According to r²SCAN+rVV10, R3c BiAlO$_{3}$(11$\bar{2}$0) covered by Pm$\bar{3}$m SrTiO$_{3}$(110) has a shortest film–substrate distance of 1.90 angstrom. According to DFT (r2SCAN), Mn$_{7}$Pt$_{24}$Th (Amm2) has a shear modulus of 70 GPa and a Young's modulus of 188 GPa. According to hybrid DFT (HSE06), AsBaRu (P4/nmm) has a lowest optical phonon frequency at Γ (imaginary shown as negative) of 63.01 cm-1. According to DFT (r2SCAN), the (001) surface of PrNiSn2 (Cmcm) (no spin) has a surface energy of 0.9 J/m^2.